With DFT (PBEsol), we obtain for RuPtNi2Ge4 (Pm) a volume of the conventional unit cell of 115.6 Å³ and a number of atoms in the cell of 8.

Calculations on α-Ti (P63/mmc) with GFN1-xTB (tight binding) yield a volume of the conventional unit cell of 36.45 Å³ and a number of atoms in the cell of 2.

Calculations on orthorhombic BaGe (Cmcm) with DFT (PBE) yield a volume of the conventional unit cell of 271.6 Å³ and a number of atoms in the cell of 8.

Calculations on tetragonal Cd3F2Br4 (I4/mmm) with PET-MAD-S 1.6 (machine-learned potential) yield a volume of the conventional unit cell (Z = 2) of 541.1 Å³.

Calculations on TeAsBr (P3m1) with r2SCAN+D3(BJ) yield a volume of the conventional unit cell of 85.95 Å³ and a number of atoms in the cell of 3.

Calculations on cubic V3Mn (Fm-3m) with DFT (PBEsol) yield a volume of the conventional unit cell (Z = 4) of 194.8 Å³.

Calculations on orthorhombic S (Cmme) with r2SCAN+D3(BJ) yield a volume of the conventional unit cell (8 atoms) of 193.8 Å³ and a volume per atom of 24.23 Å³.

Calculations on Cu3SiS4 (I-42m) with r2SCAN meta-GGA yield a volume of the conventional unit cell of 278.7 Å³ and a number of formula units Z of 2.

With r2SCAN+D4, we obtain for monoclinic Zn5S3Se2 (C2) a volume of the conventional unit cell of 410.8 Å³ and a number of formula units Z of 2.

Calculations on orthorhombic CdPb3S3Se (Pmmm) with HSEsol yield a volume of the conventional unit cell of 198.4 Å³ and a number of formula units Z of 1.

With MACE-MPA-0 (machine-learned potential), we obtain for YLuSi2O7 (C2) a volume of the conventional unit cell of 287.4 Å³ and a number of atoms in the cell of 22.

With r2SCAN+rVV10, we obtain for monoclinic Cs2SiSe4 (C2/m) a volume of the conventional unit cell (28 atoms) of 977.2 Å³.

With r2SCAN+U, we obtain for GdCu(SeO3)2Cl (P-1) a volume of the conventional unit cell of 676.3 Å³, a number of formula units Z of 4 and a volume per atom of 15.37 Å³.

Calculations on cubic Sr2Ir (Fm-3m) with BLYP yield a volume of the conventional unit cell (12 atoms) of 387.2 Å³.

With SOGGA, we obtain for triclinic SbTeS (P-1) a volume of the conventional unit cell of 162.0 Å³ and a number of formula units Z of 2.

With DFT (PBE), we obtain for rhombohedral CdHg6Se2Te5 (R3m) a volume of the conventional unit cell (hexagonal axes, 42 atoms) of 1472 Å³ and a volume per atom of 35.04 Å³.

With BLYP, we obtain for Re3Si (Pm-3n) a volume of the conventional unit cell (Z = 2) of 120.9 Å³.

Calculations on cubic WSe3 (Pm-3m) with PET-OMAD-S (machine-learned potential) yield a volume of the conventional unit cell of 116.6 Å³ and a number of atoms in the cell of 4.

Calculations on monoclinic AuGe2BO6 (C2) with r2SCAN meta-GGA yield a volume of the conventional unit cell (40 atoms) of 515.2 Å³.

With revPBE, we obtain for bixbyite-type Tl2O3 a volume of the conventional unit cell of 1277 Å³ and a number of atoms in the cell of 80.

Calculations on monoclinic In2AlGaS2Te2 (Pm) with vdW-DF3-opt1 yield a volume of the conventional unit cell of 204.8 Å³ and a number of atoms in the cell of 8.

With PET-OMat-S (machine-learned potential), we obtain for rutile MoO2 (P42/mnm) a volume of the conventional unit cell (Z = 2) of 71.92 Å³.

With r2SCAN+D3(BJ), we obtain for infinite-layer BaCuO2 a volume of the conventional unit cell of 59.55 Å³ and a number of atoms in the cell of 4.

With MS1, we obtain for monoclinic Cd2Nb2S7 (C2/m) a volume of the conventional unit cell (22 atoms) of 602.8 Å³.

Calculations on monoclinic Ba3Zn2P4 (C2/m) with r2SCAN meta-GGA yield a volume of the conventional unit cell of 466.7 Å³ and a number of formula units Z of 2.

With r2SCAN meta-GGA, we obtain for monoclinic Bi2WO6 (C2/m) a volume of the conventional unit cell (36 atoms) of 497.9 Å³.

Calculations on monoclinic RbCuMoCl6 (C2) with r2SCAN+U+rVV10 yield a volume of the conventional unit cell of 504.4 Å³ and a number of formula units Z of 2.

With sX-LDA, we obtain for hexagonal BaPdAs (P-6m2) a volume of the conventional unit cell (Z = 1) of 74.00 Å³ and a volume per atom of 24.67 Å³.

With PET-OMAD-S (machine-learned potential), we obtain for L12 Ni3Ge a volume of the conventional unit cell (4 atoms) of 43.73 Å³.

With r2SCAN meta-GGA, we obtain for orthorhombic YNi12B6 (Cmc21) a volume of the conventional unit cell of 753.9 Å³, a number of formula units Z of 4 and a volume per atom of 9.920 Å³.

Calculations on Sc4NiIr3 (I4/mmm) with r2SCAN meta-GGA yield a volume of the conventional unit cell (Z = 2) of 262.0 Å³ and a volume per atom of 16.38 Å³.

Calculations on La5YAu4Cd2 (I4mm) with HSE06 hybrid DFT yield a volume of the conventional unit cell of 662.2 Å³ and a number of formula units Z of 2.